Calculated properties

α-PbO2-type SnO₂ | optB88-vdW | unit cell volume (12 atoms): 151.4 Å³
Fe₃As (Pm3̄m, no. 221) | r2SCAN+rVV10 (remark: doubtful) | cell volume: 50.40 Å³ | number of atoms in the cell: 4
NaBTiO4 (I-4) | r²SCAN | unit cell volume: 176.4 Å³ | number of formula units Z: 2 | volume per atom: 12.60 Å³
SrRhP (P6̄m2, no. 187) | GGA-PBEsol | volume of the conventional unit cell: 62.83 Å³ | number of atoms in the cell: 3 | volume per atom: 20.94 Å³
SrTiBr₆ (R3̄m, no. 166) | WC | cell volume (hexagonal axes, Z = 3): 1090 Å³
In₄GaPAs₄ (R3m, no. 160) | GGA-PBEsol | volume of the unit cell (hexagonal axes): 796.4 Å³ | number of formula units Z: 3
Pd4Au4Cd (I4/mmm) | r²SCAN | unit cell volume (18 atoms): 296.1 Å³ | volume per atom: 16.45 Å³
Sr₂Ca₄OF₁₀ (R3̄m, no. 166) | r²SCAN | conventional cell volume (hexagonal axes, 51 atoms): 729.8 Å³